Simulation summary

r²SCAN+SOC gives p-type carriers in Ba3Sc(CO3)F7 (#63) (remark: The holes are so heavy that they may hop rather than move in bands, which the calculation assumes) a thermoelectric power at 600 K and a carrier density of 1e+18 cm⁻³ of 783 μV/K, a thermoelectric power at 600 K and a carrier density of 1e+19 cm⁻³ of 585 μV/K, a thermoelectric power at 600 K and a carrier density of 1e+20 cm⁻³ of 386 μV/K and a thermoelectric power at 600 K and a carrier density of 1e+21 cm⁻³ of 180 μV/K. the study of adsorption in HSE06+D4 (starting from r²SCAN's structures) gives the (001) surface of Ba4Pd2SnO8 (Immm) (slab: large) an energy of adsorption of CO from the D4-corrected HSE06 hybrid functional of -0.70 eV. r²SCAN predicts that Mg3WIr4 (#123) has a real dielectric function ε1(633 nm) of 8.4 and an Im(ε) at 633 nm of 22. r²SCAN gives Cu(O2)(SeO3) (#14) a conduction-band effective mass of 5.60 m_0. PET-MAD-S 1.6 (machine-learned potential) predicts that Ti2MoZr6N3 (C2/m) (-3% uniaxial strain along [010], other dimensions held) (remark: without LO-TO splitting) has a highest optical phonon frequency at Γ of 691 cm-1. r²SCAN+rVV10 predicts that BiPtGaSe4 (#62) (no spin) has a ΔHf of -0.49 eV per atom. r²SCAN+U predicts that Na2NiSnF8 (Cmmm) has an energy above the convex hull of 75 meV atom⁻¹, a density of 3.86 g cm⁻³ and a formation energy per atom including spin-orbit coupling of -2.715 eV per atom. r²SCAN gives TiCo2Zn (P4/mmm) a Néel temperature of 530 K, a mean-field estimate of the ordering temperature of 719 K, a magnon bandwidth W of 669 meV, a fastest spin-wave speed of 150 km s⁻¹ and a slowest magnon speed of 98 km s⁻¹. r²SCAN gives Ca3ZnAl3Sn2 (#189) (remark: metallic, and in good metals electrons carry most of the heat) an electronic thermal conductivity LσT at 300 K (Wiedemann–Franz) of 15 W m-1 K-1, a Pugh's ratio B/G of 1.52, a longitudinal elastic wave velocity (vl) of 5.05 km s⁻¹, a shear wave velocity of 2.99 km s⁻¹, a mean sound velocity vm of 3.31 km s⁻¹, a Debye temperature θD of 345 K and a minimum lattice thermal conductivity of 0.75 W m-1 K-1. HSE06+SOC gives the Al0.6875Ga0.3125N/Al0.875Ga0.125N interface on a (0001) GaN substrate (remark: this method failed a lab check: barrier for holes) a valence band offset (Al0.6875Ga0.3125N relative to Al0.875Ga0.125N) of 0.0560 eV. r²SCAN predicts that the 121Sb nuclear gamma resonance (NGR) spectrum of Pd3ZnSb8 (#148) has an average isomer shift relative to InSb of -1.47 mm/s. r²SCAN gives the (101) surface plane of LiLa2HO3 (#71) (outermost layer a half layer of LiO, subsurface O, from the bulk band edges) a conduction band minimum below the vacuum level of 2.26 eV. r²SCAN gives Y3Pd2Sn3 (#63) an interband part of Im ε(ω) at a photon energy of 3 eV of 11 and an interband part of Im ε(ω) at a photon energy of 5 eV of 8.4. r²SCAN predicts that Rh3Zn5 (I4/mmm) has an interband part of Im ε(ω) at a photon energy of 0.5 eV of 38, an interband part of Im ε(ω) at a photon energy of 0.75 eV of 28, an interband part of Im ε(ω) at a photon energy of 1 eV of 26, an interband part of Im ε(ω) at a photon energy of 1.25 eV of 26, an interband part of Im ε(ω) at a photon energy of 1.5 eV of 27 and an interband part of Im ε(ω) at a photon energy of 2 eV of 17. r²SCAN+rVV10 gives BaPbS2 (#14) a ΔHf of -1.56 eV per atom. r²SCAN gives Zr2Mn3Ir (#166) an on-site magnetic moment m_Zr of -0.28 μ_B and an on-site magnetic moment m_Ir of 0.08 μ_B.